First-principles data

tetragonal lanthanum vanadate by DFT-PBEsol => unit cell volume (Z = 4) 358.3 Å³